Q: What does hybrid DFT (HSE06) give for K₂Ni(CN)₄ (P2₁/c, no. 14)?
A: The computed direct gap E_g^dir is 5.04 eV.

Q: What does DFT (r2SCAN) give for CePm2Sm3N6 (C2/m)?
A: The cell volume per atom is 16.2 Å^3/atom.

Q: What does r2SCAN+rVV10 give for TaNb2Te4Se2 (P3m1)?
A: The computed E_g is 0.00 eV.

Q: What does DFT (r2SCAN) give for Sc on Hf's site next to a vacancy of O in monoclinic HfO2 (P21/c) (remark: at or just beyond a band edge in HSE06)?
A: The (−2/−3) defect level above the top of the valence band is 4.95 eV.

Q: What does DFT (r2SCAN) give for PuZn₃P₃ (Cmcm, no. 63)?
A: The energy above the convex hull is 0.0 meV atom⁻¹, the cohesive energy is 3.22 eV/atom, the mass density is 6.48 g/cc and the DFT+SOC formation energy is -0.669 eV/atom.

Task: estimate the r2SCAN+rVV10 result for InPSe₃S (P1, no. 1).
Answer: NN P–S separation 2.05 Å, NN P–Se separation 2.21 Å and NN In–S separation 2.52 Å

Task: estimate the DFT (PBEsol) result for Sr₂ZnAl₃ (Cm, no. 8).
Answer: heat of formation -0.26 eV/atom

Q: What does DFT (LDA) give for MgZnGe₂O₆ (R3, no. 146)?
A: The cell volume per atom is 9.6 Å^3/atom.